DFT results

We ran PBEsol on Ba2PbSnSe3S (Pm) and found that its lowest zone-center optical phonon frequency (negative if imaginary) is 33.53 cm-1.

We ran PET-MAD-S 1.6 (machine-learned potential) on AlRuMo6 (Pm-3) and found that its lowest zone-center optical phonon frequency (negative if imaginary) is 121.6 cm-1.

We ran PBEsol on GeSi5 (Imm2) (at a pressure of 2 GPa) and found that its lowest zone-center optical phonon frequency (negative if imaginary) is 108.4 cm-1, its mean phonon thermal conductivity κph at a temperature of 300 K is 53.08 W m-1 K-1 and its orientation-averaged phonon thermal conductivity at 300 K for isotopically pure material is 57.68 W m-1 K-1.

When SrHfO3 (strontium hafnium oxide) (Cmcm) is calculated with r2SCAN, the lowest zone-center optical phonon frequency (negative if imaginary) is 57.86 cm-1, the average high-frequency dielectric constant is 4.038 and the directionally averaged long-wavelength refractive index is 2.010.

We ran BEEF-vdW on Ti2S2SeTe (P3m1) and found that its lowest zone-center optical phonon frequency (negative if imaginary) is 24.35 cm-1.

We ran MACE-MPA-0 (machine-learned potential) on Ga2CuIr2MnTi2 (P-4m2) and found that its lowest zone-center optical phonon frequency (negative if imaginary) is 67.00 cm-1.

When half-Heusler PtTiGe (F-43m) (uniaxial strain ∥ [110]: +0.75%) is calculated with PBEsol, the lowest zone-center optical phonon frequency (negative if imaginary) is 195.8 cm-1, the average high-frequency dielectric constant is 19.24 and the directionally averaged long-wavelength refractive index is 4.386.

We ran PET-MAD-S 1.6 (machine-learned potential) on AuLaSb (P3m1) and found that its lowest zone-center optical phonon frequency (negative if imaginary) is 66.98 cm-1.

When VNIBr3 (P-1) is calculated with PET-MAD-S 1.6+D3(BJ) (machine-learned potential), the lowest zone-center optical phonon frequency (negative if imaginary) is 42.26 cm-1.

When MgHfIrRh (F-43m) is calculated with r2SCAN, the lowest zone-center optical phonon frequency (negative if imaginary) is 156.4 cm-1, the electron-phonon mass enhancement parameter λ is 0.044 and the mean free path le of conduction electrons at 300 K is 59.90 nm.

We ran PBEsol on Hg6CdTe7 (R3m) (fixed MgHg6Te7 cell) and found that its lowest zone-center optical phonon frequency (negative if imaginary) is 13.25 cm-1.

When MgTaIrZn (F-43m) is calculated with optPBE-vdW, the lowest zone-center optical phonon frequency (negative if imaginary) is 106.9 cm-1.

When In6CuCo5 (Cmmm) is calculated with SevenNet-0 (machine-learned potential), the lowest zone-center optical phonon frequency (negative if imaginary) is 17.02 cm-1.

When BiSbSeTe2 (P2/m) (-1.5% uniaxial strain along [010]) is calculated with PET-OMAD-S+D3(BJ) (machine-learned potential), the lowest zone-center optical phonon frequency (negative if imaginary) is 47.68 cm-1.

We ran PBEsol on InAuS2 (Pmn2_1) and found that its lowest zone-center optical phonon frequency (negative if imaginary) is -30.82 cm-1.

When MgNb2O6 (magnesium metaniobate) (Amm2) is calculated with HISS, the lowest zone-center optical phonon frequency (negative if imaginary) is 72.50 cm-1.

Experiment gives unstrained Al4CO4 (orthorhombic) a refractive index of 2.01 (at 589 nm, greatest principal value). When Al4CO4 (aluminium tetraoxycarbide) (Cmc2_1) ((001) in-plane biaxial strain of +0.5%) is calculated with PBEsol, the lowest zone-center optical phonon frequency (negative if imaginary) is 151.4 cm-1, the average high-frequency dielectric constant is 3.364 and the directionally averaged long-wavelength refractive index is 1.834.

When Ni3La2Ge (P-6m2) ((0001) in-plane biaxial strain of -0.5%) is calculated with HSE06, the lowest zone-center optical phonon frequency (negative if imaginary) is 72.67 cm-1.

When Ge3Si5 (R3m) (-1.6% uniaxial strain along [0001]) is calculated with Tersoff (force field), the lowest zone-center optical phonon frequency (negative if imaginary) is 77.08 cm-1.

When AsOF (P-1) is calculated with r²SCAN+D3(BJ), the lowest zone-center optical phonon frequency (negative if imaginary) is 90.75 cm-1.

We ran rVV10 on AgYSe2 (R-3m) and found that its lowest zone-center optical phonon frequency (negative if imaginary) is 50.07 cm-1.

We ran r2SCAN on NaCsSeF6 (P312) ((0001) in-plane biaxial strain of -2%) and found that its lowest zone-center optical phonon frequency (negative if imaginary) is 42.44 cm-1, its average high-frequency dielectric constant is 2.100, its directionally averaged long-wavelength refractive index is 1.449 and its signed birefringence (nε − nω) is 0.000.

We ran PBEsol on ZnCs2F4 (I4/mmm) and found that its lowest zone-center optical phonon frequency (negative if imaginary) is 61.63 cm-1, its average high-frequency dielectric constant is 2.580, its mean phonon thermal conductivity κph at a temperature of 300 K is 1.629 W m-1 K-1, its κ_lat ⊥ c at 300 K is 1.951 W m-1 K-1, its lattice contribution to the c-axis thermal conductivity at 300 K is 0.984 W m-1 K-1 and its orientation-averaged phonon thermal conductivity at 300 K for isotopically pure material is 1.630 W m-1 K-1.

We ran PBEsol on Hg3Zn5S8 (P3m1) (fixed Cd5Hg3S8 cell) and found that its lowest zone-center optical phonon frequency (negative if imaginary) is 20.95 cm-1.

We ran r2SCAN on ScAlO3 (scandium orthoaluminate) (P2_1/m) and found that its lowest zone-center optical phonon frequency (negative if imaginary) is 124.2 cm-1.

When Ba2Te2SeS (P1) (+2.4% biaxial strain in the (001) plane) is calculated with HSE06, the lowest zone-center optical phonon frequency (negative if imaginary) is 31.93 cm-1.

We ran PET-MAD-S 1.6 (machine-learned potential) on RuCu3Al3 (R3m) and found that its lowest zone-center optical phonon frequency (negative if imaginary) is 63.66 cm-1.

When V2MgSe4 (C2/m) is calculated with PBEsol, the lowest zone-center optical phonon frequency (negative if imaginary) is 110.5 cm-1.

We ran HISS on SnIn2CaO6 (R3) (at a pressure of 9 GPa) and found that its lowest zone-center optical phonon frequency (negative if imaginary) is 149.0 cm-1.

When Au2KCs3AsP (Pm) is calculated with PBEsol, the lowest zone-center optical phonon frequency (negative if imaginary) is 36.49 cm-1.

When AuNi3 (Pm-3m) is calculated with AM05, the lowest zone-center optical phonon frequency (negative if imaginary) is 145.5 cm-1.

When ZrHf4S9Te (P3m1) (uniaxial strain ∥ [11-20]: -1.5%) is calculated with rVV10, the lowest zone-center optical phonon frequency (negative if imaginary) is 12.71 cm-1.